First-principles data

Crystal, Symmetry, Method, Result
Y3Ni3Sb4, I-43d, DFT (PBEsol), conventional cell volume 819.6 Å³; number of formula units Z 4; volume per atom 20.49 Å³
CdFe2SiP, I4mm, MACE-MPA-0 (machine-learned potential), unit cell volume 139.6 Å³; number of formula units Z 2
KPbBiF6, P-6, r2SCAN meta-GGA, unit cell volume (Z = 1) 137.2 Å³
MgMnIn4S8, R3m, PET-OMat-S (machine-learned potential), cell volume (hexagonal axes) 960.7 Å³; number of atoms in the cell 42; volume per atom 22.87 Å³
GaSnO2, C2/m, r2SCAN+rVV10, unit cell volume (32 atoms) 459.5 Å³; volume per atom 14.36 Å³
SiCl4, I-43m, vdW-DF3-opt2, unit cell volume 317.0 Å³; number of formula units Z 2
Sc3RuB7, Cmcm, r2SCAN meta-GGA, unit-cell volume (Z = 4) 447.5 Å³
Hg6Cd2SeS3Te4, Pm, DFT (PBEsol), cell volume 484.0 Å³; number of atoms in the cell 16